Simulation summary

Formula, Space group, Functional, Remark, Result
ScCu2, I4/mmm, RPBE, -, unit cell volume (Z = 2) 94.28 Å³
NbIn, P21/m, r2SCAN, -, volume of the conventional unit cell (4 atoms) 78.52 Å³; volume per atom 19.63 Å³
cubic Na₃AuO, "Pm-3m, #221", PBEsol, -, volume of the conventional unit cell 94.54 Å³; number of atoms in the cell 5; volume per atom 18.91 Å³
ZnSiN2, R3m, r2SCAN, -, "conventional cell volume (hexagonal axes, Z = 3) 125.8 Å³; volume per atom 10.48 Å³"
Nd2CoAl4Ge2, I4/mmm, r2SCAN, -, unit cell volume (Z = 2) 347.4 Å³
tetragonal RuAu, "P4/nmm, #129", HISS, -, volume of the unit cell 61.29 Å³; number of formula units Z 2; volume per atom 15.32 Å³
GeSe2, I-42d, LDA, doubtful: it relaxed to a cell whose proportions differ from the given one's by over 8%, unit cell volume 300.9 Å³; number of formula units Z 4; volume per atom 25.08 Å³
tetragonal K₂Mn₂OS₂, "I4/mmm, #139", r2SCAN+rVV10, -, cell volume V (14 atoms) 273.0 Å³
orthorhombic Ti₄PtAg, "Cmmm, #65", r2SCAN, -, cell volume V (Z = 2) 196.8 Å³
CrB-type VB, "Cmcm, #63", r2SCAN, -, unit cell volume (8 atoms) 71.76 Å³
orthorhombic VCrB₂, "Amm2, #38", PET-OMAD-S (machine-learned potential), -, unit-cell volume (8 atoms) 67.82 Å³
Mg2PtSn, P4/mmm, r2SCAN+SOC, -, volume of the unit cell (Z = 1) 76.71 Å³; volume per atom 19.18 Å³
rhombohedral Ga₅P₂As₃, "R3m, #160", PET-OMAD-S (machine-learned potential), -, volume of the unit cell (hexagonal axes) 649.0 Å³; number of formula units Z 3; volume per atom 21.63 Å³
cubic NaOsAlH₆, "F-43m, #216", r2SCAN+rVV10, -, unit cell volume (Z = 4) 277.9 Å³
CoPd, P-6m2, r2SCAN, -, unit cell volume 26.16 Å³; number of atoms in the cell 2
cubic Cd₃BeSe₄, "P-43m, #215", r2SCAN+rVV10, -, volume of the unit cell 200.9 Å³; number of formula units Z 1
orthorhombic HfNiSi₃, "Cmmm, #65", PBEsol, -, cell volume V (Z = 4) 291.1 Å³; volume per atom 14.55 Å³
Cd2HgSe3, Cc, MACE-MPA-0 (machine-learned potential), -, unit cell volume (24 atoms) 733.7 Å³
wurtzstannite Cu₂CdGeS₄, -, r2SCAN, -, volume of the unit cell (16 atoms) 316.6 Å³
orthorhombic GaSi₂Sb, "Pmm2, #25", r2SCAN+rVV10, -, cell volume V 95.88 Å³; number of formula units Z 1; volume per atom 23.97 Å³
Hf4PdC3, R-3m, r2SCAN, -, volume of the conventional unit cell (hexagonal axes) 338.6 Å³; number of formula units Z 3
orthorhombic Hf₂ZrGeO₈, "Pmm2, #25", MACE-MPA-0 (machine-learned potential), -, unit cell volume 134.6 Å³; number of formula units Z 1; volume per atom 11.21 Å³
tetragonal NbTaW₂Mo₄, "P4/mmm, #123", r2SCAN, -, unit-cell volume 129.4 Å³; number of formula units Z 1
trigonal Rb₃CaMg₂F₉, "P-3m1, #164", r2SCAN, -, unit cell volume 218.8 Å³; number of formula units Z 1
tetragonal BeCdGe₂As₄, "I-4, #82", r2SCAN, -, unit-cell volume 359.0 Å³; number of atoms in the cell 16; volume per atom 22.43 Å³
trigonal Lu₂InGaO₆, "P-3m1, #164", LDA, -, unit cell volume 128.9 Å³; number of atoms in the cell 10
rhombohedral Li₄SrP₂, "R-3m, #166", PBEsol, -, "cell volume V (hexagonal axes, 21 atoms) 364.2 Å³; volume per atom 17.34 Å³"
monoclinic Sc₅SiSe₅, "C2/m, #12", MACE-MPA-0 (machine-learned potential), -, unit cell volume (22 atoms) 486.1 Å³
tetragonal WOCl₄, "I4, #79", vdW-DF3-opt2, -, cell volume (Z = 2) 273.8 Å³
tetragonal Y₂MnNiPb₂, "P-4m2, #115", RPBE, -, unit cell volume (Z = 1) 145.4 Å³
orthorhombic ZnBeTe₂, "Pna2₁, #33", HSE06, -, unit cell volume 407.0 Å³; number of formula units Z 4
monoclinic NbAs₂, "C2/m, #12", PBEsol, -, unit cell volume (12 atoms) 212.4 Å³; volume per atom 17.70 Å³